Ca2Mg2As2O (space group I4/mmm) by DFT (r2SCAN) -> lattice vibrational entropy at 50 K 10.5 J/(mol K), lattice vibrational entropy at 100 K 50.4 J/(mol K), lattice vibrational entropy at 200 K 130.2 J/(mol K), lattice vibrational entropy at 298 K 189.7 J/(mol K), lattice vibrational entropy at 600 K 305.2 J/(mol K), lattice vibrational entropy at 1000 K 392.7 J/(mol K)
TmTlSe2 (space group R-3m) by r2SCAN+rVV10 -> lattice vibrational entropy at 50 K 38.0 J/(mol K), lattice vibrational entropy at 100 K 85.2 J/(mol K), lattice vibrational entropy at 200 K 146.8 J/(mol K), lattice vibrational entropy at 298 K 185.2 J/(mol K), lattice vibrational entropy at 600 K 254.0 J/(mol K), lattice vibrational entropy at 1000 K 304.8 J/(mol K)
NH4Be2(BO3)F2 (space group R3) by r2SCAN+rVV10 -> lattice vibrational entropy at 50 K 9 J/(mol K), lattice vibrational entropy at 100 K 35 J/(mol K), lattice vibrational entropy at 200 K 96 J/(mol K), lattice vibrational entropy at 298 K 152 J/(mol K), lattice vibrational entropy at 600 K 289 J/(mol K), lattice vibrational entropy at 1000 K 416 J/(mol K)
antifluorite dirubidium selenide (Rb2Se) by r2SCAN+rVV10 -> lattice vibrational entropy at 50 K 34.8 J/(mol K), lattice vibrational entropy at 100 K 75.9 J/(mol K), lattice vibrational entropy at 200 K 124.5 J/(mol K), lattice vibrational entropy at 298 K 153.9 J/(mol K), lattice vibrational entropy at 600 K 205.8 J/(mol K), lattice vibrational entropy at 1000 K 243.9 J/(mol K)
Ca4GeP4 (space group P42/nmc) by DFT (r2SCAN) -> lattice vibrational entropy at 50 K 18.0 J/(mol K), lattice vibrational entropy at 100 K 75.6 J/(mol K), lattice vibrational entropy at 200 K 185.4 J/(mol K), lattice vibrational entropy at 298 K 264.6 J/(mol K), lattice vibrational entropy at 600 K 414.9 J/(mol K), lattice vibrational entropy at 1000 K 527.4 J/(mol K)
tetragonal bismuth(III) oxyiodide (BiOI) by r2SCAN+rVV10 -> lattice vibrational entropy at 50 K 21.0 J/(mol K), lattice vibrational entropy at 100 K 49.2 J/(mol K), lattice vibrational entropy at 200 K 87.9 J/(mol K), lattice vibrational entropy at 298 K 114.3 J/(mol K), lattice vibrational entropy at 600 K 164.4 J/(mol K), lattice vibrational entropy at 1000 K 201.9 J/(mol K)
RhSbSe (space group P213) by DFT (r2SCAN) -> lattice vibrational entropy at 50 K 6.6 J/(mol K), lattice vibrational entropy at 100 K 27.9 J/(mol K), lattice vibrational entropy at 200 K 67.2 J/(mol K), lattice vibrational entropy at 298 K 94.5 J/(mol K), lattice vibrational entropy at 600 K 144.9 J/(mol K), lattice vibrational entropy at 1000 K 182.7 J/(mol K)
Heusler AlHfCo2 by DFT (r2SCAN) -> lattice vibrational entropy at 50 K 5.6 J/(mol K), lattice vibrational entropy at 100 K 27.2 J/(mol K), lattice vibrational entropy at 200 K 74.0 J/(mol K), lattice vibrational entropy at 298 K 108.4 J/(mol K), lattice vibrational entropy at 600 K 174.8 J/(mol K), lattice vibrational entropy at 1000 K 224.8 J/(mol K)
SnHgAg2Te2S2 (space group C2) by r2SCAN+rVV10 -> lattice vibrational entropy at 50 K 92.0 J/(mol K), lattice vibrational entropy at 100 K 176.8 J/(mol K), lattice vibrational entropy at 200 K 292.8 J/(mol K), lattice vibrational entropy at 298 K 367.2 J/(mol K), lattice vibrational entropy at 600 K 503.2 J/(mol K), lattice vibrational entropy at 1000 K 604.0 J/(mol K)
TmBi2O4Br (space group P4/mmm) by DFT (r2SCAN) -> lattice vibrational entropy at 50 K 28.8 J/(mol K), lattice vibrational entropy at 100 K 80.0 J/(mol K), lattice vibrational entropy at 200 K 164.8 J/(mol K), lattice vibrational entropy at 298 K 228.0 J/(mol K), lattice vibrational entropy at 600 K 356.0 J/(mol K), lattice vibrational entropy at 1000 K 455.2 J/(mol K)
Sr3BaTe4 (space group Pm-3m) by r2SCAN+rVV10 -> lattice vibrational entropy at 50 K 68.0 J/(mol K), lattice vibrational entropy at 100 K 169.6 J/(mol K), lattice vibrational entropy at 200 K 296.8 J/(mol K), lattice vibrational entropy at 298 K 374.4 J/(mol K), lattice vibrational entropy at 600 K 512.8 J/(mol K), lattice vibrational entropy at 1000 K 614.4 J/(mol K)
Fe2ZnF6 (space group P42/mnm) by r2SCAN+U -> lattice vibrational entropy at 50 K 14.4 J/(mol K), lattice vibrational entropy at 100 K 57.6 J/(mol K), lattice vibrational entropy at 200 K 149.4 J/(mol K), lattice vibrational entropy at 298 K 222.3 J/(mol K), lattice vibrational entropy at 600 K 366.3 J/(mol K), lattice vibrational entropy at 1000 K 478.8 J/(mol K)